{"formula": "BiSnPd2", "sg": "Pmmn, No. 59", "xc": "r2SCAN", "ε_1 at 633 nm": -15, "ε″(633 nm)": 14}
{"formula": "CuY8Se4S3", "sg": "R-3m, No. 166", "xc": "r2SCAN", "avg. Bader vol. (Y) [Å3]": 15.9, "avg. Bader vol. (Cu) [Å3]": 29.9, "avg. Bader vol. (Se) [Å3]": 31.5, "avg. Bader vol. (S) [Å3]": 27.7}
{"formula": "C10H16Ag2Br4N4", "sg": "P2_1/c, No. 14", "xc": "HSE06", "calculated E_g [eV]": 4.16}
{"formula": "Ca2SiO3(OH)2", "sg": "Pbca", "xc": "r2SCAN", "1s orbital population per H atom (occupied states)": 0.3, "normalized first moment of the occupied H 1s projected density of states about the VBM [eV]": -5.37, "3p orbital population per Si atom (occupied states)": 0.9, "normalized first moment of the occupied Si 3p projected density of states about the VBM [eV]": -3.33, "2p orbital population per O atom (occupied states)": 5.2, "normalized first moment of the occupied O 2p projected density of states about the VBM [eV]": -1.93}